{"formula": "tetragonal BeLiVO₄", "sg": "I4̄", "xc": "r2SCAN-L", "volume of the conventional unit cell [Å³]": 153.4, "number of atoms in the cell": 14, "volume per atom [Å³]": 10.96}
{"formula": "beta-NiC₂O₄", "xc": "r2SCAN+U", "volume of the conventional unit cell [Å³]": 137.6, "number of atoms in the cell": 14}
{"formula": "Li2CdGeS4", "sg": "I-42m", "xc": "HSE06", "volume of the conventional unit cell [Å³]": 339.0, "number of atoms in the cell": 16}
{"formula": "orthorhombic ordered GaP₀.₅Sb₀.₅", "sg": "Ima2", "xc": "PBEsol", "volume of the conventional unit cell (32 atoms) [Å³]": 772.2}